Simulation summary

GGA-PBEsol run on HfTiCu3 (space group P21/m), 2:2 superlattice finished: N(E) within ~0.4 eV of EF = 0.511 states/eV per atom, DOS spin polarization near EF = 2.06 %, highest spin moment of any atom = 0.217 μ_B
PBEsol+SOC run on Co6PdGe4 (space group P3m1) finished: N(E) within ~0.4 eV of EF = 1.067 states/eV per atom, highest spin moment of any atom = 1.282 μ_B, largest orbital moment magnitude on any atom = 0.123 μ_B